r²SCAN run on Bi2Sc6As [P-62m] finished: magnetic moment = 0.00 μB/formula unit
r²SCAN run on double perovskite NiMnLa2O6 [P21/c] finished: magnetic moment = 5.0 μB/formula unit
r²SCAN run on VTiH3 [Cmmm] finished: magnetic moment = 0.00 μB/formula unit
vdW-DF3-opt2 run on NdLiTe5Se [Pmmn] (remark: 4f moments left out) finished: magnetic moment = 0.00 μB/formula unit
DFT-LDA run on NiMgSi [Pnma] finished: magnetic moment = 0.00 μB/formula unit
r²SCAN+rVV10 run on Cd3Li8K8S11 [R3m] finished: magnetic moment = 0.00 μB/formula unit
r²SCAN+rVV10 run on Al2Ir4MnTi [P4/mmm] finished: magnetic moment = 5.00 μB/formula unit
GGA-PBE run on Ir3Hf [Pm-3m] finished: magnetic moment = 0.00 μB/formula unit
r²SCAN run on TaIr3Ba4O12 [R-3m] finished: magnetic moment = 0.00 μB/formula unit
optB88-vdW run on MnScGe [P-62m] (remark: other calculations of this phase find no net moment) finished: magnetic moment = 2.47 μB/formula unit
r²SCAN run on AlNa3As2 [Ibam] finished: magnetic moment = 0.00 μB/formula unit
r²SCAN+rVV10 run on NiSi2Sb [C2/m] finished: magnetic moment = 0.00 μB/formula unit